Formula & Symmetry & Functional & Result \\
\hline
Y₂CoRhAl₄ & Amm2 & r²SCAN & Co–Al nearest-neighbor distance 2.43 Å; Rh–Al nearest-neighbor distance 2.55 Å; Y–Co nearest-neighbor distance 2.77 Å; Y–Rh nearest-neighbor distance 2.80 Å \\
BaCaV₂O₇ & Pnma & r²SCAN & V–O nearest-neighbor distance 1.64 Å; Ca–O nearest-neighbor distance 2.29 Å; Ba–O nearest-neighbor distance 2.66 Å \\